| crystal | space group | method | remark | result |
|---|---|---|---|---|
| PdGeS2Te | #12 | r2SCAN+rVV10 | - | cell volume V (Z = 4) 484.3 Å³; volume per atom 24.21 Å³ |
| LaLuO3 | #62 | HSEsol | - | cell volume V 286.0 Å³; number of atoms in the cell 20; volume per atom 14.30 Å³ |
| LaScZrPt2 | #22 | r2SCAN | - | cell volume V 462.9 Å³; number of formula units Z 4 |
| Hf2IrZn | P4/mmm | r2SCAN | - | cell volume V (4 atoms) 70.16 Å³ |
| LaCuOS | #129 | MACE-MPA-0 (machine-learned potential) | - | cell volume V 136.7 Å³; number of formula units Z 2 |
| FeRuN4 | #18 | PBEsol | - | cell volume V 97.31 Å³; number of formula units Z 2 |
| Ti4NbCo3 | #123 | r2SCAN | doubtful: the cells may be in different spin or electronic states, so their differences needn't come from the stated change | cell volume V 115.3 Å³; number of atoms in the cell 8 |
| CsRbI3 | #65 | r2SCAN+rVV10 | - | cell volume V (Z = 4) 1065 Å³ |